DFT results

We ran self-consistent phonons (a learned potential corrected by r2SCAN+rVV10, on DFT's structure as the potential relaxed it when warm) on the Li-Hf-Pt-Tl compound LiHfPtTl [#216] (temperature: 300) and found that its SCPH lattice vibrational free energy at 300 K (r2SCAN-corrected machine-learned force field) is -27.3 meV per atom, its S_vib (300 K, SCPH, r2SCAN-corrected MLIP) is 142.4 J/(mol K), its onset temperature of phonon stability (SCPH, ML potential corrected to r²SCAN) is 0.0 K and its σ^A (300 K, SCPH, r2SCAN-corrected MLIP, no zero-point motion) is 0.17.
When MgSnC2O6 [#148] (temperature: 300) is calculated with self-consistent phonons (a learned potential corrected by r2SCAN, on DFT's structure as the potential relaxed it when warm), the SCPH lattice vibrational free energy at 300 K (r2SCAN-corrected machine-learned force field) is 71.3 meV per atom, the S_vib (300 K, SCPH, r2SCAN-corrected MLIP) is 187 J/(mol K), the onset temperature of phonon stability (SCPH, ML potential corrected to r²SCAN) is 0.0 K and the σ^A (300 K, SCPH, r2SCAN-corrected MLIP, no zero-point motion) is 0.25.